Compound & Space group & Case & Method & Result \\
\hline
C₇H₄Cl₂O & P2₁, No. 4 & - & r2SCAN+D3(BJ) & formation energy -0.2 eV/atom \\
MgSn₂Se₃ & C2/c, No. 15 & - & HSE06 & calculated bandgap energy 0.5 eV \\
Co₂FeGa & Fm-3m, No. 225 & neutral Co vacancy defect, in the cobalt-rich limit & r2SCAN & E_f 1.3 eV \\
Ni₅SiO₄(BO₃)₂ & Pnma, No. 62 & - & r2SCAN+U & volumetric mass density 5.18 g/cm³; formation energy with respect to competing phases 0 meV atom⁻¹ \\
Zr3PdZn2 & P4mm & - & r2SCAN & C_abs/V of a small sphere in water (400–700 nm) 14 μm²/μm³; C_abs/V of a small sphere in water (700–1350 nm) 4.4 μm²/μm³ \\
Y₄SiAsSe₂ & P2/m, No. 10 & - & r2SCAN & formation energy -1.8 eV/atom \\
Zn3InGaO6 & R3m & at 300 K & r2SCAN & phonon frequency below which 50% of the heat is carried 65 1/cm; phonon frequency below which 90% of the heat is carried 163 1/cm \\
CdTi₃N₂ & P6₃/mmc, No. 194 & (10-12) slab & r2SCAN & electron work function 3.5 eV \\